First-principles data

Ti2Nb2C3 (titanium niobium carbide) [C2/m]
functional: r²SCAN
conventional cell volume (Z = 2): 168.7 Å³
volume per atom: 12.05 Å³